Mg3BeO4 (space group Pca21, #29) by DFT (r2SCAN) -> theoretical smallest direct gap 5.07 eV
Ca4HfC9 (space group Im-3m, #229) by hybrid DFT (HSE06) -> theoretical smallest direct gap 1.59 eV
V3SbO10 (space group Pc, #7) by hybrid DFT (HSE06) -> theoretical smallest direct gap 2.95 eV
Rb2PbO3 (space group Cmc21, #36) by hybrid DFT (HSE06) -> theoretical smallest direct gap 2.75 eV, theoretical Eg^SOC 2.74 eV, theoretical smallest direct gap including spin–orbit coupling (SOC) 2.75 eV
Sc2OBr3 (space group C2/m, #12) by hybrid DFT (HSE06) -> theoretical smallest direct gap 1.32 eV, theoretical Eg^SOC 1.05 eV
Rb3SnBiSb2 (space group Cm, #8) by hybrid DFT (HSE06) -> theoretical smallest direct gap 0.08 eV, theoretical Eg^SOC 0.00 eV
Na2CeSnCl8 (space group P2/m, #10) by hybrid DFT (HSE06) -> theoretical smallest direct gap 2.44 eV
Cu2HgSiTe3S (space group Cm, #8) by hybrid DFT (HSE06) -> theoretical smallest direct gap 0.89 eV